monoclinic Au3Zn2Sn2 (C2/m, #12)
functional: r²SCAN
average volume of gold atoms by Bader partitioning: 22.4 Å³
average volume of zinc atoms by Bader partitioning: 12.1 Å³
average volume of tin atoms by Bader partitioning: 25.6 Å³

orthorhombic Rb4K3O2I3 (Immm, #71)
functional: r²SCAN+rVV10
average volume of rubidium atoms by Bader partitioning: 29.1 Å³
average volume of potassium atoms by Bader partitioning: 22.5 Å³
average volume of oxygen atoms by Bader partitioning: 21.4 Å³
average volume of iodine atoms by Bader partitioning: 60.4 Å³

rhombohedral Ti4V9 (R-3m, #166)
functional: r²SCAN
average volume of titanium atoms by Bader partitioning: 12.3 Å³
average volume of vanadium atoms by Bader partitioning: 16.0 Å³

orthorhombic BaMgIn (Imm2, #44)
functional: r²SCAN
average volume of barium atoms by Bader partitioning: 32.0 Å³
average volume of magnesium atoms by Bader partitioning: 17.9 Å³
average volume of indium atoms by Bader partitioning: 51.5 Å³

CdRhF5 (C2/c)
functional: r²SCAN
average volume of cadmium atoms by Bader partitioning: 14.0 Å³
average volume of rhodium atoms by Bader partitioning: 12.4 Å³
average volume of fluorine atoms by Bader partitioning: 14.6 Å³

ScHf4Zn5 (P4/mmm)
functional: r²SCAN
average volume of scandium atoms by Bader partitioning: 12.0 Å³
average volume of hafnium atoms by Bader partitioning: 16.8 Å³
average volume of zinc atoms by Bader partitioning: 19.7 Å³

Ag2ScO4 (C2/c)
functional: r²SCAN
average volume of silver atoms by Bader partitioning: 13.7 Å³
average volume of scandium atoms by Bader partitioning: 8.6 Å³
average volume of oxygen atoms by Bader partitioning: 11.2 Å³

monoclinic Hf2ZrNi2Pd2Sb4 (Pm, #6)
functional: r²SCAN
average volume of hafnium atoms by Bader partitioning: 15.0 Å³
average volume of zirconium atoms by Bader partitioning: 15.0 Å³
average volume of nickel atoms by Bader partitioning: 14.0 Å³
average volume of palladium atoms by Bader partitioning: 20.4 Å³
average volume of antimony atoms by Bader partitioning: 26.1 Å³

cubic AgAuZn4 (F-43m, #216)
functional: r²SCAN
average volume of silver atoms by Bader partitioning: 17.3 Å³
average volume of gold atoms by Bader partitioning: 21.3 Å³
average volume of zinc atoms by Bader partitioning: 12.7 Å³

monoclinic AgSCl (Cm, #8)
functional: r²SCAN+rVV10
average volume of silver atoms by Bader partitioning: 18.8 Å³
average volume of sulfur atoms by Bader partitioning: 22.0 Å³
average volume of chlorine atoms by Bader partitioning: 27.2 Å³

hexagonal PdAu6Sn (P-6m2, #187)
functional: r²SCAN
average volume of palladium atoms by Bader partitioning: 16.0 Å³
average volume of gold atoms by Bader partitioning: 18.4 Å³
average volume of tin atoms by Bader partitioning: 16.1 Å³

Mg2Ni6B (Fm-3m)
functional: r²SCAN
average volume of magnesium atoms by Bader partitioning: 5.0 Å³
average volume of nickel atoms by Bader partitioning: 13.9 Å³
average volume of boron atoms by Bader partitioning: 7.4 Å³

kappa-Hf9Mo4B
functional: r²SCAN
average volume of hafnium atoms by Bader partitioning: 17.9 Å³
average volume of molybdenum atoms by Bader partitioning: 21.9 Å³
average volume of boron atoms by Bader partitioning: 18.6 Å³

AgIr4S8 (C2/m)
functional: r²SCAN
average volume of silver atoms by Bader partitioning: 22.9 Å³
average volume of iridium atoms by Bader partitioning: 15.5 Å³
average volume of sulfur atoms by Bader partitioning: 17.9 Å³

cubic Hf3TiC4 (Pm-3m, #221)
functional: r²SCAN
average volume of hafnium atoms by Bader partitioning: 10.8 Å³
average volume of titanium atoms by Bader partitioning: 8.6 Å³
average volume of carbon atoms by Bader partitioning: 13.7 Å³

orthorhombic Rh3Bi12Cl2 (Fddd, #70)
functional: r²SCAN+rVV10
average volume of rhodium atoms by Bader partitioning: 19.9 Å³
average volume of bismuth atoms by Bader partitioning: 29.7 Å³
average volume of chlorine atoms by Bader partitioning: 30.2 Å³